Compound, Space group, Theory, Total magnetic moment per atom [μ_B/atom]
Ni3O(OH)4, P-3m1, r2SCAN+U+rVV10, 0.00
CoZr4S8, C2/m, r2SCAN, 0.13